{"formula": "amorphous In36Sn34Si30 oxide", "xc": "r²SCAN+rVV10", "remark": "a learned potential made the glass", "S_vib at T = 300 K [k_B per atom]": 2.27, "E_ZPE [meV atom⁻¹]": 77.2}